Calculated properties

Formula  Symmetry  Case  Theory  Remark  Result
Bi2Ca2Sr2Se  I4/mmm, No. 139  n-type conduction  r2SCAN with spin–orbit coupling  The undoped crystal's own electrons and holes change the coefficient by 10 μV/K or more up to 10¹⁸ per cm³ at 900 K, and the second set's often at heavier doping and lower temperature too. Those values hang on the gap, and on giving electrons and holes the same relaxation time. r2SCAN usually makes a gap too narrow. HSE06 gives these bands a gap of 0.48 eV  thermoelectric power at 900 K and a carrier density of 1e+18 cm⁻³ -246 uV/K; thermoelectric power at 900 K and a carrier density of 1e+19 cm⁻³ -353 uV/K; thermoelectric power at 900 K and a carrier density of 1e+20 cm⁻³ -196 uV/K; thermoelectric power at 900 K and a carrier density of 1e+21 cm⁻³ -98 uV/K
Sn3ZnZr5  P63/mcm, No. 193  -  DFT-r2SCAN  -  Im ε_inter at ħω = 3 eV 14; Im ε_inter at ħω = 5 eV 11
Al35RuN36  P3m1  -  DFT-r2SCAN  -  density 3.41 g/cc; E_coh 5.76 eV/atom
Cu3Pd12Rh  P4/mmm, No. 123  -  r2SCAN with spin–orbit coupling  -  magnetocrystalline anisotropy energy per unit volume -0.18 MJ/m³; anisotropy energy E_ani -0.25 meV per magnetic atom; μ₀M_spin 0.19 T
Ir6MnTi5  P2/m, No. 10  (001)-oriented surface, 6.6 Å thick layer  DFT-PBEsol  not the ground state  DOS near E_F (about ±0.2 eV) 0.731 states/eV per atom; near-E_F spin polarization 19.57 %; largest on-site spin moment 3.117 μ_B
chalcopyrite LiInSe2  I-42d  holes  HSE06 with spin–orbit coupling  -  thermoelectric power at 900 K and a carrier density of 1e+18 cm⁻³ 700 uV/K; thermoelectric power at 900 K and a carrier density of 1e+19 cm⁻³ 502 uV/K; thermoelectric power at 900 K and a carrier density of 1e+20 cm⁻³ 308 uV/K; thermoelectric power at 900 K and a carrier density of 1e+21 cm⁻³ 138 uV/K
Pb3ZrTi2O9  Pmm2  Tl on Pb's site, site 2g at 0 0.33 0.0  r2SCAN with HSE06 band edges  -  (+1/-1) CTL above the VBM 0.70 eV; (+1/-1) CTL below the CBM 2.68 eV
AlNi9As2  P4/mmm, No. 123  -  DFT-r2SCAN  -  hyperbolic spectral bandwidth Δ(ħω) 0.00 eV; average imaginary part of the interband relative permittivity (800–2500 nm) 50
KHgC2N2I  Cmcm, No. 63  -  r2SCAN+rVV10  without LO-TO splitting  highest-frequency Γ mode without LO–TO splitting 2240 cm^-1
Al6WO12  P-1  (101) surface  DFT-r2SCAN  -  surface ionisation energy 8.06 eV
Sr2P2O7  Pnma, No. 62  n-type conduction  HSE06 with spin–orbit coupling  -  thermoelectric power at 900 K and a carrier density of 1e+18 cm⁻³ -550 uV/K; thermoelectric power at 900 K and a carrier density of 1e+19 cm⁻³ -353 uV/K; thermoelectric power at 900 K and a carrier density of 1e+20 cm⁻³ -168 uV/K
Zn2Ag2MgBa  P-3m1, No. 164  -  DFT-r2SCAN  -  bulk modulus B 49 GPa
AlNiFe2  P4/mmm, No. 123  -  r2SCAN with spin–orbit coupling  -  nickel orbital moment m_orb for S ∥ c 0.018 μ_B; Ni orbital magnetic moment (spin quantization axis along a) 0.029 μ_B
SrRb2Cl4  Pbam, No. 55  (111)-oriented surface  DFT-r2SCAN  -  specific surface energy 0.24 J m⁻²
Fe4ScSrGe4  C2/m, No. 12  -  DFT (LDA)  -  DOS near E_F (about ±0.2 eV) 1.058 states/eV per atom; near-E_F spin polarization -53.61 %; largest on-site spin moment 1.037 μ_B
PbBrI  R-3m  at 3 GPa  rVV10  -  minimum optical phonon frequency ω_min at the Γ point (imaginary modes negative) 29.38 cm^-1